| crystal | space group | system | method | result |
|---|---|---|---|---|
| La3NiFeS7 | P63, No. 173 | - | r2SCAN | formation energy relative to the convex hull 0.0 meV per atom; E_coh 5.26 eV/atom; ρ 4.65 g cm⁻³ |
| RbK3Na2As2 | P3m1, No. 156 | (11-20) facet, film thickness 10.6 Å | PBEsol | E_vac − E_VBM 2.76 eV |
| Pb3SnTe4 | P4/mmm | (111) surface, ending in PbTe over PbTe and SnTe, from the bulk band edges | HSE06 | E_vac − E_VBM 4.30 eV |
| Cs2IrTe3O12 | C2/m, No. 12 | - | r2SCAN | TCW -25 K |